{"compound": "rhombohedral ordered SrTe₀.₅Se₀.₅", "space_group": "R3̄m, rhombohedral", "method": "r²SCAN+rVV10", "bulk modulus [GPa]": 41}
{"compound": "farringtonite Mg₃(PO₄)₂", "system": "T = 300 K", "method": "r²SCAN", "frequency below which heat is carried (50%) [cm-1]": 84, "frequency below which heat is carried (90%) [cm-1]": 194}
{"compound": "orthorhombic Sc₁₅OsMo₈O₄₈", "space_group": "Fmm2, orthorhombic", "system": "(201̄) slab", "method": "r²SCAN", "surface energy [J/m2]": 0.89}
{"compound": "4H-SiC", "space_group": "P6₃mc, hexagonal", "system": "Ru in an interstitial position", "method": "HSE06", "emission width at 300 K (hole capture at charge +1) [eV]": 0.43}
{"compound": "monoclinic Mg₃Sc₂Al₈Te₈S₁₀", "space_group": "P2/m, monoclinic", "method": "HSE06+D3", "formation energy [eV/atom]": -1.12}
{"compound": "Lu₀.₅Bi₀.₅VO₄", "space_group": "I4₁/a, tetragonal", "system": "random mixed crystal", "method": "r²SCAN", "mixing energy [meV/atom]": 6.4, "interaction parameter [eV per shared site]": 0.154, "density [g/cm³]": 7.08, "volume above Vegard's law [%]": 0.0}
{"compound": "PbCu2CdSe3S", "space_group": "Cm", "method": "r²SCAN", "volume [Å³/atom]": 24.5}
{"compound": "TiTa3Nb2", "space_group": "Cmmm", "method": "r²SCAN", "mean Bader basin volume (Ti) [Å³]": 11.8, "mean Bader basin volume (Ta) [Å³]": 19.8, "mean Bader basin volume (Nb) [Å³]": 18.1}
{"compound": "double perovskite La₂MnTiO₆", "method": "HSE06", "calculated least direct gap [eV]": 3.26}
{"compound": "orthorhombic TaMoAuAl₅", "space_group": "Pmm2, orthorhombic", "system": "ε_biax = +0.5% in the (100) plane", "method": "r²SCAN", "density of states within about 0.2 eV of the Fermi level [states/eV per atom]": 0.278, "energy relative to the unstrained cell [meV/atom]": 0.533, "mean in-plane stress, positive in tension [GPa]": 1.144}
{"compound": "tetragonal La₂Ir₃AuGe₄", "space_group": "P4̄m2, tetragonal", "method": "r²SCAN", "unscreened plasma energy of free electrons [eV]": 3.98, "least unscreened plasma energy over polarisations [eV]": 1.87, "lowest plasmon [eV]": 15.47, "plasmonic quality −ε1/ε2 at 633 nm": 0.18, "sunlight absorbed by an opaque piece [%]": 42, "daylight through a 10 nm film [%]": 40}
{"compound": "Zn₀.₅₆₂₅Cd₀.₄₃₇₅S/Ge heterostructure on a (110) Ge substrate", "method": "HSE06 with spin–orbit coupling", "hole barrier from the first layer into the second [eV]": -2.023, "calculated first layer's gap [eV]": 2.558, "calculated second layer's gap [eV]": 0.716}